Cs2(NO3)(N3) (Pmc21) by r2SCAN+rVV10 => magnetic moment 0.00 μB/atom
ordered ZrTe₀.₅Se₀.₅ (P2₁/c, #14), 2 + 2 superlattice by PBEsol => density of states within about 0.4 eV of the Fermi level 0.447 states/eV per atom